DFT results

Pna21 MgSiN2(010) on I41/a BaWO4(101) / r2SCAN+rVV10 / W_sep 0.90 J/m^2 / shortest distance across the interface 1.74 angstrom / potential step due to the interface dipole 2.24 eV
Sn(100) on ZnGa2O4(001) (spinel structure) / r2SCAN+rVV10 (remark: this method failed a lab check: a work of adhesion's change between two substrates) / W_sep 0.73 J/m^2 / min(W_sep, 2γ_metal) 0.73 J/m^2 / contact angle 77 deg
Pmmn Ag3Sn(001) on P-3m1 Sm2O2Se(01-11) / r2SCAN+rVV10 (remark: this method failed a lab check: work of separation) / W_sep 0.68 J/m^2
hexagonal MoS2 (0001) with a tetragonal AlInAs2 (112) [zincblende (110)] overlayer / r2SCAN+rVV10 / W_sep 0.253 J/m^2 / shortest distance across the interface 3.30 angstrom / potential step due to the interface dipole -0.120 eV
cubic La2O3 (110) with a cubic Ge (110) overlayer / r2SCAN+rVV10 / W_sep 1.41 J/m^2 / shortest distance across the interface 1.84 angstrom / potential step due to the interface dipole 2.35 eV
tetragonal BAsO4 (100) with a SnSe (010) (Cmcm) overlayer / r2SCAN+rVV10 / W_sep 0.20 J/m^2 / shortest distance across the interface 2.67 angstrom / potential step due to the interface dipole -0.42 eV
Ni(111) on WO3(010) (monoclinic tungsten trioxide structure) / r2SCAN+rVV10 (remark: this method failed a lab check: a work of adhesion's change between two substrates) / W_sep 0.930 J/m^2 / min(W_sep, 2γ_metal) 0.932 J/m^2 / contact angle 129 deg
rhombohedral IrF3 (01-12) with an orthorhombic InGaN2 (010) [wurtzite (10-10)] overlayer / r2SCAN+rVV10 / W_sep 1.97 J/m^2 / shortest distance across the interface 1.87 angstrom / potential step due to the interface dipole -1.76 eV
orthorhombic Ag3PS4 (100) with a cubic KCl (110) overlayer / r2SCAN+rVV10 / W_sep 0.396 J/m^2 / shortest distance across the interface 2.51 angstrom / potential step due to the interface dipole -1.40 eV
cubic AlSb (110) with a cubic V3Ge (100) overlayer / r2SCAN+rVV10 (remark: this method failed a lab check: work of separation) / W_sep 2.15 J/m^2
orthorhombic MgB7 (010) with a cubic CsCl (110) overlayer / r2SCAN+rVV10 / W_sep 0.638 J/m^2 / shortest distance across the interface 2.37 angstrom / potential step due to the interface dipole -1.00 eV
Sn(100) on ScPO4(100) (zircon structure) / r2SCAN+rVV10 (remark: this method failed a lab check: a work of adhesion's change between two substrates) / W_sep 0.44 J/m^2 / min(W_sep, 2γ_metal) 0.44 J/m^2 / contact angle 105 deg